Simulation summary

## GaAlAsSb [Pmm2, No. 25]
LDA results
unit cell volume: 102.0 Å³
number of formula units Z: 1